Formula, Symmetry, Functional, Result
C4H5ClN2O4, P21/c, r²SCAN+rVV10, density-of-states mass of conduction electrons 9.1 m0; effective density of states at the conduction band edge at 300 K 6.9e+20 cm⁻³; ΔE to next CB 0.00 eV; m_h 21 m0; valence band DOS mass 14 m0; effective density of states at the valence band edge at 300 K 1.3e+21 cm⁻³
Na10O3Cl4, I4/mmm, DFT (r2SCAN), density-of-states mass of conduction electrons 0.40 m0; effective density of states at the conduction band edge at 300 K 6.3e+18 cm⁻³; ΔE to next CB 0.62 eV; m_h 6.7 m0; valence band DOS mass 10 m0; effective density of states at the valence band edge at 300 K 8.1e+20 cm⁻³
CaLaCuTe3, Cmcm, r²SCAN+rVV10, density-of-states mass of conduction electrons 1.0 m0; effective density of states at the conduction band edge at 300 K 2.5e+19 cm⁻³; ΔE to next CB 0.15 eV; m_h 0.95 m0; valence band DOS mass 1.1 m0; effective density of states at the valence band edge at 300 K 2.9e+19 cm⁻³
SrCaHgAs2, Cmc21, r²SCAN+rVV10, density-of-states mass of conduction electrons 0.12 m0; effective density of states at the conduction band edge at 300 K 1e+18 cm⁻³; ΔE to next CB 0.51 eV; m_h 0.26 m0; valence band DOS mass 0.34 m0; effective density of states at the valence band edge at 300 K 4.9e+18 cm⁻³
LaAl2B28, P1, DFT (r2SCAN), density-of-states mass of conduction electrons 1.4 m0; effective density of states at the conduction band edge at 300 K 4.1e+19 cm⁻³; ΔE to next CB 0.59 eV; m_h 1.8 m0; valence band DOS mass 2.3 m0; effective density of states at the valence band edge at 300 K 9e+19 cm⁻³
Cs3Mg2CdCl9, P-3m1, r²SCAN+rVV10, density-of-states mass of conduction electrons 0.39 m0; effective density of states at the conduction band edge at 300 K 6.2e+18 cm⁻³; ΔE to next CB 2.67 eV; m_h 2.1 m0; valence band DOS mass 7.6 m0; effective density of states at the valence band edge at 300 K 5.2e+20 cm⁻³
LiCdBO3, P-6, DFT (r2SCAN), density-of-states mass of conduction electrons 0.49 m0; effective density of states at the conduction band edge at 300 K 8.7e+18 cm⁻³; ΔE to next CB 2.14 eV; m_h 2.2 m0; valence band DOS mass 2.1 m0; effective density of states at the valence band edge at 300 K 7.7e+19 cm⁻³
Tl3Nd2SmSe6, C2/m, r²SCAN+rVV10, density-of-states mass of conduction electrons 2.5 m0; effective density of states at the conduction band edge at 300 K 9.7e+19 cm⁻³; ΔE to next CB 0.24 eV; m_h 0.29 m0; valence band DOS mass 0.29 m0; effective density of states at the valence band edge at 300 K 3.9e+18 cm⁻³
Cs2K4Mg2O5, C2/m, DFT (r2SCAN), density-of-states mass of conduction electrons 0.44 m0; effective density of states at the conduction band edge at 300 K 7.3e+18 cm⁻³; ΔE to next CB 1.79 eV; m_h 20 m0; valence band DOS mass 15 m0; effective density of states at the valence band edge at 300 K 1.5e+21 cm⁻³
LaCr(PO4)2, P-3, r²SCAN+U, density-of-states mass of conduction electrons 13 m0; effective density of states at the conduction band edge at 300 K 1.1e+21 cm⁻³; energy offset of the next same-spin conduction band 0.00 eV; E_CBM(opposite spin) − E_CBM 0.31 eV; m_h 4.6 m0; valence band DOS mass 6.3 m0
RbInCrBr6, P312, r²SCAN+U+rVV10, density-of-states mass of conduction electrons 12 m0; effective density of states at the conduction band edge at 300 K 1.1e+21 cm⁻³; energy offset of the next same-spin conduction band 0.03 eV; m_h 15 m0; valence band DOS mass 17 m0; effective density of states at the valence band edge at 300 K 1.7e+21 cm⁻³
C12H28O4P2PtS4, P-1, r²SCAN+rVV10, density-of-states mass of conduction electrons 9.3 m0; effective density of states at the conduction band edge at 300 K 7.1e+20 cm⁻³; ΔE to next CB 0.99 eV; m_h 13 m0; valence band DOS mass 11 m0; effective density of states at the valence band edge at 300 K 9.7e+20 cm⁻³
Gd3AmZr4O14, R-3m, DFT (r2SCAN), density-of-states mass of conduction electrons 5.4 m0; effective density of states at the conduction band edge at 300 K 3.1e+20 cm⁻³; energy offset of the next same-spin conduction band 0.88 eV; E_CBM(opposite spin) − E_CBM 0.83 eV; m_h 22 m0; valence band DOS mass 11 m0
Cs2SbBr5, I4mm, r²SCAN+rVV10, density-of-states mass of conduction electrons 1.0 m0; effective density of states at the conduction band edge at 300 K 2.5e+19 cm⁻³; ΔE to next CB 0.76 eV; m_h 1.9 m0; valence band DOS mass 4.6 m0; effective density of states at the valence band edge at 300 K 2.4e+20 cm⁻³
Ba2FeInO5, Imma, r²SCAN+U, density-of-states mass of conduction electrons 0.45 m0; effective density of states at the conduction band edge at 300 K 7.6e+18 cm⁻³; energy offset of the next same-spin conduction band 0.23 eV; m_h 0.75 m0; valence band DOS mass 1.9 m0; effective density of states at the valence band edge at 300 K 6.8e+19 cm⁻³
Ba2ScPaO6, Fm-3m, DFT (r2SCAN), density-of-states mass of conduction electrons 43 m0; effective density of states at the conduction band edge at 300 K 7.1e+21 cm⁻³; ΔE to next CB 0.44 eV; m_h 1.3 m0; valence band DOS mass 13 m0; effective density of states at the valence band edge at 300 K 1.1e+21 cm⁻³
C14H19NO3S, P-1, r²SCAN+rVV10, density-of-states mass of conduction electrons 11 m0; effective density of states at the conduction band edge at 300 K 9.3e+20 cm⁻³; ΔE to next CB 0.00 eV; m_h 7.4 m0; valence band DOS mass 6.2 m0; effective density of states at the valence band edge at 300 K 3.9e+20 cm⁻³
Fr2LiAcCl6, Fm-3m, r²SCAN+rVV10, density-of-states mass of conduction electrons 0.36 m0; effective density of states at the conduction band edge at 300 K 5.3e+18 cm⁻³; ΔE to next CB 0.20 eV; m_h 2.7 m0; valence band DOS mass 11 m0; effective density of states at the valence band edge at 300 K 8.7e+20 cm⁻³
CsCmS2, R-3m, r²SCAN+rVV10, density-of-states mass of conduction electrons 0.91 m0; effective density of states at the conduction band edge at 300 K 2.2e+19 cm⁻³; energy offset of the next same-spin conduction band 0.34 eV; m_h 1.1 m0; valence band DOS mass 2.1 m0; effective density of states at the valence band edge at 300 K 7.4e+19 cm⁻³
MgCoMn3O8, C2/m, r²SCAN+U, density-of-states mass of conduction electrons 2.6 m0; effective density of states at the conduction band edge at 300 K 1.1e+20 cm⁻³; energy offset of the next same-spin conduction band 0.45 eV; E_CBM(opposite spin) − E_CBM 0.69 eV; m_h 1.9 m0; valence band DOS mass 1.8 m0
Ca3ZnON2, P4/mmm, DFT (r2SCAN), density-of-states mass of conduction electrons 2.1 m0; effective density of states at the conduction band edge at 300 K 7.6e+19 cm⁻³; ΔE to next CB 2.82 eV; m_h 0.94 m0; valence band DOS mass 1.7 m0; effective density of states at the valence band edge at 300 K 5.6e+19 cm⁻³
C8H16O5Sn, C2/c, r²SCAN+rVV10, density-of-states mass of conduction electrons 16 m0; effective density of states at the conduction band edge at 300 K 1.6e+21 cm⁻³; ΔE to next CB 0.00 eV; m_h 2.8 m0; valence band DOS mass 5.4 m0; effective density of states at the valence band edge at 300 K 3.2e+20 cm⁻³
LiTl2PSe4, I-4, r²SCAN+rVV10, density-of-states mass of conduction electrons 1.6 m0; effective density of states at the conduction band edge at 300 K 5.1e+19 cm⁻³; ΔE to next CB 0.67 eV; m_h 0.62 m0; valence band DOS mass 0.95 m0; effective density of states at the valence band edge at 300 K 2.3e+19 cm⁻³
MgInAlO4, P4122, DFT (r2SCAN), density-of-states mass of conduction electrons 0.34 m0; effective density of states at the conduction band edge at 300 K 5e+18 cm⁻³; ΔE to next CB 2.23 eV; m_h 1.9 m0; valence band DOS mass 2.9 m0; effective density of states at the valence band edge at 300 K 1.3e+20 cm⁻³
BaSiF, R-3m, DFT (r2SCAN), density-of-states mass of conduction electrons 1.2 m0; effective density of states at the conduction band edge at 300 K 3.5e+19 cm⁻³; ΔE to next CB 1.51 eV; m_h 1.8 m0; valence band DOS mass 2.2 m0; effective density of states at the valence band edge at 300 K 8.4e+19 cm⁻³
RbPSe2S, Immm, r²SCAN+rVV10, density-of-states mass of conduction electrons 2.1 m0; effective density of states at the conduction band edge at 300 K 7.7e+19 cm⁻³; ΔE to next CB 0.28 eV; m_h 0.87 m0; valence band DOS mass 2.9 m0; effective density of states at the valence band edge at 300 K 1.2e+20 cm⁻³
Fr2LiCr3F12, R-3m, r²SCAN+U, density-of-states mass of conduction electrons 6.5 m0; effective density of states at the conduction band edge at 300 K 4.2e+20 cm⁻³; energy offset of the next same-spin conduction band 0.00 eV; E_CBM(opposite spin) − E_CBM 1.01 eV; m_h 16 m0; valence band DOS mass 20 m0
LiPb2US5, Cmc21, r²SCAN+rVV10, density-of-states mass of conduction electrons 6.7 m0; effective density of states at the conduction band edge at 300 K 4.3e+20 cm⁻³; energy offset of the next same-spin conduction band 0.00 eV; m_h 0.90 m0; valence band DOS mass 1.6 m0; effective density of states at the valence band edge at 300 K 5.3e+19 cm⁻³
CoPtF6, R-3, r²SCAN+U, density-of-states mass of conduction electrons 7.1 m0; effective density of states at the conduction band edge at 300 K 4.7e+20 cm⁻³; energy offset of the next same-spin conduction band 0.14 eV; E_CBM(opposite spin) − E_CBM 0.03 eV; m_h 10 m0; valence band DOS mass 19 m0
La2OSe2, Ibam, DFT (r2SCAN), density-of-states mass of conduction electrons 0.48 m0; effective density of states at the conduction band edge at 300 K 8.3e+18 cm⁻³; ΔE to next CB 1.39 eV; m_h 0.77 m0; valence band DOS mass 1.1 m0; effective density of states at the valence band edge at 300 K 3e+19 cm⁻³
Ca4NiO6, R-3c, r²SCAN+U, density-of-states mass of conduction electrons 5.0 m0; effective density of states at the conduction band edge at 300 K 2.8e+20 cm⁻³; ΔE to next CB 0.00 eV; m_h 8.2 m0; valence band DOS mass 12 m0; effective density of states at the valence band edge at 300 K 1.1e+21 cm⁻³
RbHfSe3, C2/m, r²SCAN+rVV10, density-of-states mass of conduction electrons 4.4 m0; effective density of states at the conduction band edge at 300 K 2.3e+20 cm⁻³; ΔE to next CB 0.40 eV; m_h 0.63 m0; valence band DOS mass 1.5 m0; effective density of states at the valence band edge at 300 K 4.4e+19 cm⁻³